Simulation summary

K₂Cu₃P₄O₁₂F₄ (space group P2₁/c) by r2SCAN shifted to the HSE06 gap => onset of direct absorption at 1 per μm 4.06 eV, computed onset above band gap 0.16 eV, onset of direct absorption at 10 per μm 4.10 eV, direct absorption at 589 nm 0.00 per μm, efficiency of an ideal solar cell 0.5 μm thick by direct absorption 0.0 %
La₃LuZr₄O₁₄ (space group R3̄m) by r2SCAN shifted to the HSE06 gap => onset of direct absorption at 1 per μm 5.71 eV, computed onset above band gap 0.60 eV, onset of direct absorption at 10 per μm 6.34 eV, direct absorption at 589 nm 0.00 per μm, efficiency of an ideal solar cell 0.5 μm thick by direct absorption 0.0 %